Simulation summary

Ge4Sn2S4TeSe [Cm], -1.5% biaxial strain in the (001) plane by r2SCAN meta-GGA (remark: doubtful: it relaxed to a cell whose proportions differ from the given one's by over 8%) => energy relative to the unstrained structure 2.206 meV/atom, average in-plane stress (tensile positive) -1.033 GPa
zincblende BP, -2.4% axial strain in the [001] direction by r²SCAN+rVV10 => energy relative to the unstrained structure 7.210 meV/atom, uniaxial tensile stress (negative in compression) -8.098 GPa
trigonal Zn$_{5}$Hg$_{3}$S$_{6}$Se$_{2}$ [P3m1], biaxially strained by -0.8% in the (0001) plane by DFT (PBEsol) => energy relative to the unstrained structure 1.087 meV/atom, average in-plane stress (tensile positive) -0.877 GPa
orthorhombic AlIn$_{3}$As$_{2}$Sb$_{2}$ [Cmm2], -0.5% axial strain in the [010] direction by SevenNet-l3i5 (machine-learned potential) => energy relative to the unstrained structure 0.133 meV/atom, uniaxial tensile stress (negative in compression) -0.272 GPa
Ga2Al3P3As2 [R3m], +1% biaxial strain in the (0001) plane, other dimensions held by GFN1-xTB (tight binding) => energy relative to the unstrained structure 2.158 meV/atom, average in-plane stress (tensile positive) 1.519 GPa
AcCuOTe [P4/nmm], +2% biaxial strain in the (001) plane, other dimensions held by r2SCAN meta-GGA => energy relative to the unstrained structure 9.421 meV/atom, average in-plane stress (tensile positive) 3.301 GPa
2H-BaNiO3 [P63/mmc], -1.5% biaxial strain in the (10-10) plane by vdW-DF-C09 => energy relative to the unstrained structure 4.477 meV/atom, average in-plane stress (tensile positive) -3.748 GPa
AgHg2InSe4 [I-42m], -2% biaxial strain in the (001) plane by r²SCAN+D3(BJ) => energy relative to the unstrained structure 2.570 meV/atom, average in-plane stress (tensile positive) -0.730 GPa
monoclinic Mo$_{4}$W$_{2}$Nb [C2/m], -1.6% axial strain in the [001] direction by r2SCAN meta-GGA (remark: doubtful) => energy relative to the unstrained structure 4.117 meV/atom
tetragonal CdNaPO$_{4}$ [I$\bar{4}$], biaxially strained by +3% in the (100) plane by DFT (PBEsol) => energy relative to the unstrained structure 5.817 meV/atom, average in-plane stress (tensile positive) 1.992 GPa
rhombohedral Ga$_{3}$Rh$_{4}$Zr [R$\bar{3}$m], biaxially strained by -2% in the (0001) plane by PET-MAD-S 1.6 (machine-learned potential) => energy relative to the unstrained structure 9.510 meV/atom, average in-plane stress (tensile positive) -5.158 GPa